## anti-CdI2-type Ti$_2$O, -0.5% uniaxial strain along [0001]
PBEsol+DMFT results
largest persistent d-electron local moment in the paramagnet: 0.065 μ_B
maximum equal-time d-shell moment: 1.574 μ_B
ratio of the quasiparticle effective mass to the band mass: 1.220

## ZnCdMn$_2$O$_4$ (I$\bar{4}$2m)
PBEsol+DMFT results
remark: not the ground state
largest persistent d-electron local moment in the paramagnet: 4.804 μ_B
maximum equal-time d-shell moment: 4.824 μ_B

## tetragonal IrTi
PBEsol+DMFT results
largest persistent d-electron local moment in the paramagnet: 0.148 μ_B
maximum equal-time d-shell moment: 1.574 μ_B
ratio of the quasiparticle effective mass to the band mass: 1.124

## AlPd$_6$Mo (P4/mmm), neutral molybdenum monovacancy, 32-atom cell
PBEsol+DMFT results
largest persistent d-electron local moment in the paramagnet: 0.286 μ_B
maximum equal-time d-shell moment: 1.862 μ_B

## Ir$_5$CrSc$_6$ (Immm)
PBEsol+DMFT results
largest persistent d-electron local moment in the paramagnet: 3.750 μ_B
maximum equal-time d-shell moment: 3.923 μ_B

## Heusler AlNi$_2$Ta
PBEsol+DMFT results
largest persistent d-electron local moment in the paramagnet: 0.067 μ_B
maximum equal-time d-shell moment: 1.018 μ_B
ratio of the quasiparticle effective mass to the band mass: 1.193